DFT results

- gadolinium yttrium sulfide GdYS3 (Cmcm, orthorhombic): r²SCAN+rVV10 magnetic moment per formula unit 7.0 μB
- potassium zinc tin antimonide K4Zn7Sn6Sb10 (P-4, tetragonal): DFT-HSE06 net moment 0.00 μB/formula unit
- Ti-Fe-Pd compound TiFe2Pd (P4mm, tetragonal): SCAN (remark: doubtful; another spin order may be lower) net moment 4.65 μB/formula unit
- LiCaMgFeO4 (P21/m): r²SCAN+U+rVV10 magnetic moment 0.00 μB per formula unit